Computed values

With BLYP, we obtain for orthorhombic GaY (Cmcm) a cell volume V of 200.3 Å³ and a number of formula units Z of 4.
With PBEsol, we obtain for CdAl2GeN4 (I-42m) a cell volume V (16 atoms) of 186.9 Å³ and a volume per atom of 11.68 Å³.
With r2SCAN+rVV10, we obtain for hexagonal CoHf6Te2 (P-62m) a cell volume V (9 atoms) of 180.8 Å³.
With r2SCAN, we obtain for cubic Pt2TiZn (Fm-3m) a cell volume V of 239.3 Å³, a number of atoms in the cell of 16 and a volume per atom of 14.96 Å³.
With PET-OMAD-S (machine-learned potential), we obtain for GaAl7N8 (Cm) a cell volume V (32 atoms) of 338.6 Å³.
With PET-OMat-S (machine-learned potential), we obtain for monoclinic MoNa2Cl4F2 (C2/m) a cell volume V of 391.5 Å³ and a number of formula units Z of 2.
Calculations on A15 Mo3Al (Pm-3n) with vdW-DF2 yield a cell volume V of 129.4 Å³ and a number of formula units Z of 2.
With r2SCAN, we obtain for monoclinic GaAlY2ScN5 (Cm) a cell volume V (Z = 2) of 279.5 Å³.
With r2SCAN, we obtain for monoclinic Ca4Mg2As2BiSb (Cm) a cell volume V of 568.1 Å³, a number of atoms in the cell of 20 and a volume per atom of 28.40 Å³.
With r2SCAN, we obtain for orthorhombic AuPd2Mg8 (Immm) a cell volume V (22 atoms) of 412.3 Å³.
With HISS, we obtain for orthorhombic Pd2ZrY (Amm2) a cell volume V (Z = 2) of 164.0 Å³.
Calculations on NbRuCuAl (Pmmm) with PBEsol yield a cell volume V (Z = 1) of 56.97 Å³ and a volume per atom of 14.24 Å³.
With r2SCAN, we obtain for rhombohedral Tb4Ba3O9 (R32) a cell volume V (hexagonal axes, 48 atoms) of 829.9 Å³.
With PBEsol, we obtain for rhombohedral SnPtSi (R-3m) a cell volume V (hexagonal axes, Z = 6) of 351.9 Å³.
Calculations on Na (I4/mmm) with r2SCAN+SOC yield a cell volume V of 75.36 Å³ and a number of atoms in the cell of 2.
Calculations on trigonal Co8RhIr (P3m1) with MACE-MPA-0 (machine-learned potential) yield a cell volume V of 118.9 Å³, a number of atoms in the cell of 10 and a volume per atom of 11.89 Å³.